Computed values

According to PBEsol+DMFT, Co4 Nb1 Sc1 [F4̄3m, cubic] (+2% biaxial strain parallel to (110)) has a γ of 26.016 mJ/(mol K²). At the PBEsol+DMFT level, HfZrRu2Sb2 [P-4m2] shows a γ of 19.266 mJ/(mol K²).